Simulation summary

Ta<sub>4</sub>HgSe<sub>2</sub> (I4/mmm, #139) was studied in r²SCAN+rVV10, where its conventional cell volume equals 282.2 Å³ and its number of atoms in the cell equals 14.

RuRh (R-3m) was studied in PBEsol, where its volume of the unit cell (hexagonal axes) equals 80.44 Å³ and its number of atoms in the cell equals 6.

BiSeS (C2/m, #12) was studied in vdW-DF-C09, where its unit cell volume equals 605.7 Å³ and its number of formula units Z equals 8.

Within HSE06, TmAgTe2 (P-3m1) is found to have a unit cell volume of 113.2 Å³ and a number of formula units Z of 1.

Y<sub>6</sub>C<sub>2</sub>AsS<sub>3</sub> (C2/m, #12) was studied in r²SCAN, where its volume of the unit cell (Z = 2) equals 489.6 Å³.

Within SCAN0, Rb2CaMgSb2 (P-4m2) is found to have a cell volume of 221.7 Å³ and a number of atoms in the cell of 6.

Within PBEsol, CdI<sub>3</sub> (C2, #5) is found to have a cell volume V of 685.5 Å³ and a number of atoms in the cell of 16.

1T-LiTiS<sub>2</sub> was studied in PBEsol, where its volume of the conventional unit cell (4 atoms) equals 61.02 Å³.

rock-salt TiN (Fm-3m) was studied in PBEsol, where its cell volume V (8 atoms) equals 74.33 Å³ and its volume per atom equals 9.291 Å³.

CdZn<sub>4</sub>S<sub>4</sub>Te (R3m, #160) was studied in Stillinger-Weber (force field), where its cell volume V (hexagonal axes, 30 atoms) equals 678.9 Å³.

Within PBEsol, CsInMoS<sub>4</sub> (F-43m, #216) is found to have a unit cell volume (Z = 4) of 1496 Å³ and a volume per atom of 53.43 Å³.

Within HSE06, Co<sub>3</sub>Pt<sub>6</sub>Cu<sub>2</sub>Ni (C2/m, #12) is found to have a cell volume (Z = 2) of 334.5 Å³.

Cs6CdCl8 (Fm-3m) was studied in r²SCAN+rVV10, where its unit cell volume equals 2497 Å³ and its number of formula units Z equals 4.

W2Co3Al (Cmmm) was studied in r²SCAN (remark: doubtful: a missing or small moment may come from starting with too little spin, or none), where its unit cell volume (12 atoms) equals 148.3 Å³.

CaSnZn<sub>2</sub>O<sub>4</sub> (P2/m, #10) was studied in PBEsol, where its cell volume V equals 96.98 Å³ and its number of atoms in the cell equals 8.

Al<sub>5</sub>InN<sub>6</sub> (P31m, #157) was studied in PBE, where its unit-cell volume equals 136.9 Å³ and its number of formula units Z equals 1.

Within PBE, K<sub>2</sub>NiP<sub>2</sub> (Cmcm, #63) is found to have a unit cell volume (Z = 4) of 527.2 Å³ and a volume per atom of 26.36 Å³.

TiNiSi<sub>2</sub> (Pmn2<sub>1</sub>, #31) was studied in LDA, where its unit cell volume (Z = 2) equals 98.63 Å³ and its volume per atom equals 12.33 Å³.

Within HSE12, V<sub>3</sub>Au<sub>2</sub> (I4/mmm, #139) is found to have a cell volume (10 atoms) of 145.9 Å³ and a volume per atom of 14.59 Å³.

Within MACE-MPA-0 (machine-learned potential), Sr<sub>2</sub>CuO<sub>2</sub>Cl<sub>2</sub> (I4/mmm, #139) is found to have a cell volume V (14 atoms) of 257.8 Å³.

Within PBEsol, Ti<sub>2</sub>WAl<sub>3</sub> (P-3m1, #164) is found to have a unit-cell volume of 92.39 Å³, a number of formula units Z of 1 and a volume per atom of 15.40 Å³.

HfTiV<sub>2</sub>Si<sub>4</sub> (Pmmm, #47) was studied in r²SCAN+SOC, where its volume of the conventional unit cell equals 114.3 Å³ and its number of atoms in the cell equals 8.

ZrTiO4 (Cmmm) was studied in LDA, where its unit cell volume equals 134.7 Å³ and its number of atoms in the cell equals 12.

Within HSE06, Ti<sub>4</sub>Ni<sub>4</sub>In<sub>2</sub>BiSb (I-4, #82) is found to have a unit cell volume of 414.4 Å³ and a number of formula units Z of 2.